DFT results

## interface of KSb0.75Nb0.25O3 with yttrium indium oxide grown on YInO3(001)
a dielectric-dependent hybrid + SOC results
valence band offset of KSb0.75Nb0.25O3 with respect to YInO3: -0.495 eV
calculated band gap Eg of KSb0.75Nb0.25O3: 2.913 eV
calculated band gap Eg of YInO3: 4.797 eV

## rhombohedral ordered Cs0.8Rb0.2H (space group #166)
r²SCAN+rVV10 results
principal EFG component Vzz at the Rb site: 2.51 ×10²¹ V/m²
rubidium electric field gradient (EFG) asymmetry parameter: 0.00
magnitude of the Rb quadrupole coupling constant: 8.10 MHz
highest Rb NQR frequency: 4.05 MHz